Computed values

With GGA-PBE, we obtain for Sr2LuBiO6 in P21/c an energy of formation of -2.42 eV/atom.

With GGA-PBEsol, we obtain for TiSiO₄ in #119 an energy of formation of -2.95 eV/atom.